Calculated properties

We ran PET-MAD-S 1.6 (machine-learned potential) on Pb2BiInS5 (space group Cmc21, no. 36) (remark: doubtful: it relaxed to a cell whose proportions differ from the given one's by over 8%) and found that its unit cell volume is 930.6 Å³, its number of atoms in the cell is 36 and its volume per atom is 25.85 Å³.